Measured properties

formula & method & standard entropy [k_B per atom] \\
\hline
I (298.15 K) & experiment & 6.9839 \\